Calculated properties

Compound	Symmetry	System	Functional	Remark	Result
TlGdW2O8	C2/c	-	r2SCAN	-	energy above the convex hull 0.0 meV per atom; E<sub>coh</sub> 6.30 eV/atom; ρ<sub>calc</sub> 8.74 g/cm^3; ΔH<sub>f</sub> (incl. SOC) -2.544 eV/atom
4H-SiC–amorphous Ti<sub>0.9</sub>Tb<sub>0.1</sub>O<sub>1.95</sub> interface	-	-	r2SCAN with hybrid band edges	a learned potential made the glass; 4f levels left out	valence-band offset ΔE<sub>v</sub> (barrier for holes) 2.01 eV
As<sub>2</sub>OS<sub>2</sub>	P1	-	r2SCAN+rVV10	-	C11 40.3 GPa; C12 2.0 GPa; C13 14.2 GPa; C22 46.9 GPa; C23 10.4 GPa; C33 52.3 GPa
Zr<sub>2</sub>Sb	C2/m	121Sb Mössbauer spectrum	r2SCAN	-	Sb isomer shift δ (vs. InSb) 2.40 mm/s; e²qQ for Sb 1.09 mm/s; main component V<sub>zz</sub> of the EFG tensor at Sb -2.49 ×10²¹ V/m²; EFG asymmetry parameter η at the Sb site 0.05
Mg2RhGe	P63/mmc	-	r2SCAN	-	Rh-4d N(E<sub>F</sub>) per eV per Rh atom 0.29; Ge-4s N(E<sub>F</sub>) per eV per Ge atom 0.033; Ge-4p N(E<sub>F</sub>) per eV per Ge atom 0.36
amorphous Si–Mg–O–N (33.2 at.% Si, 2.9 at.% Mg, 53 at.% O and 10.9 at.% N)	-	-	r2SCAN+rVV10	a learned potential made the glass	minimum thermal conductivity κ<sub>min</sub> at room temperature from the Cahill model 1.2 W/(m·K); high-temperature amorphous limit of thermal conductivity (Cahill–Pohl) 1.4 W/(m·K); longitudinal elastic wave speed 6.56 km/s; transverse acoustic velocity 3.91 km/s
PdSb2S4	P21/c	electrons	HSE06 with spin–orbit coupling	-	thermoelectric power at room temperature and a carrier density of 1e+18 cm⁻³ -615 μV/K; thermoelectric power at room temperature and a carrier density of 1e+19 cm⁻³ -418 μV/K; thermoelectric power at room temperature and a carrier density of 1e+20 cm⁻³ -233 μV/K; thermoelectric power at room temperature and a carrier density of 1e+21 cm⁻³ -86 μV/K
Hf2FePtBi2	I-42d	-	r2SCAN	-	m*<sub>DOS</sub> (electrons) 0.12 mₑ; N<sub>C</sub> (300 K) 1e+18 cm^-3; E<sub>CB2</sub> − E<sub>CB1</sub> 0.74 eV; hole effective mass 1.8 mₑ; m*<sub>DOS</sub>,h 5.1 mₑ; effective DOS N<sub>v</sub> (T = 300 K) 2.9e+20 cm^-3
MnNi<sub>3</sub>	I4/mmm	(100)-oriented surface, 3.5 Å thin film	r2SCAN	-	D(E) averaged from about 0.2 eV below to about 0.2 eV above E<sub>F</sub> 0.943 states/eV per atom; spin polarization near the Fermi level -73.69 %; largest local spin magnetic moment μ<sub>spin</sub> 4.143 Bohr magnetons
MnTeSe	P3m1	-	r2SCAN+rVV10	-	layer thickness d (between outermost atomic centres) 3.00 Å; layer strain upon isolation from the bulk -2.7 %; basal spacing of the crystal 5.79 Å; min. interlayer contact length 3.61 Å
Li3PaU3S8	R-3m	-	r2SCAN	-	magnitude of the Pa spin magnetic moment with spin-orbit coupling 0.76 Bohr magnetons; magnitude of the U spin magnetic moment with spin-orbit coupling 2.35 Bohr magnetons; net spin moment with SOC 9.60 μB per formula unit
Ni<sub>4</sub>Zn<sub>3</sub>Sn	I4/mmm	-	r2SCAN	-	ħω_p 5.81 eV; Fermi-surface rms average of v<sub>F</sub> 5.25 ×10⁵ m/s; electrical resistivity times electron MFP 8.90 ×10⁻¹⁶ Ω m²; ω<sub>p</sub>,min 5.34 eV; highest plasma frequency ω<sub>p</sub> in any direction 6.65 eV; product of resistivity and electron mean free path along the most favourable axis 8.63 ×10⁻¹⁶ Ω m²